DFT results

1. HfGeSi2O8 [P2/m]: GGA-PBE (remark: doubtful) mean distance d_avg of the 6 nearest atoms from the Hf site 2.054 Å